First-principles data

Formula & Space group & Method & Result \\
\hline
rhombohedral Y₃Ge₂ & R3̄m & r²SCAN+rVV10 & unit cell volume (hexagonal axes, Z = 3) 450.9 Å³ \\
hexagonal Cu₆Ir₃Pt & P6̄m2 & LDA & unit cell volume (Z = 1) 125.3 Å³ \\
NbMoWPt2Si6 & Cm & PET-OMAD-S (machine-learned potential) & unit cell volume 314.2 Å³; number of atoms in the cell 22 \\
orthorhombic La₃CSb & Cmcm & r²SCAN+rVV10 & unit cell volume (20 atoms) 557.0 Å³ \\
Ni3O4 & Cmmm & r²SCAN+U+rVV10 & unit cell volume 137.2 Å³; number of formula units Z 2; volume per atom 9.800 Å³ \\
monoclinic YAgCl₄ & P2/m & r²SCAN+rVV10 & unit cell volume (6 atoms) 158.3 Å³; volume per atom 26.38 Å³ \\
La2RhNiB2N2 & P-4m2 & r²SCAN & unit cell volume 107.8 Å³; number of formula units Z 1 \\
triclinic TaTcO₄ & P1̄ & r²SCAN & unit cell volume (Z = 2) 133.9 Å³ \\
cubic Na₃Mg₂Mo₃O₈ & I2₁3 & r²SCAN+U & unit cell volume (Z = 4) 702.7 Å³ \\
tetragonal PtInSi & P4/nmm & r²SCAN & unit cell volume (6 atoms) 112.0 Å³; volume per atom 18.67 Å³ \\
hexagonal LuAu₇Sc₆O₁₄ & P6₃/m & r²SCAN & unit cell volume 787.4 Å³; number of atoms in the cell 56 \\
rhombohedral Ni₄AgCuSn₂ & R3̄m & PW91 & unit cell volume (hexagonal axes, 24 atoms) 341.9 Å³ \\